Calculated properties

1. HfZrSnSe6 (P312): r2SCAN+D3(BJ) unit cell volume (Z = 1) 234.2 Å³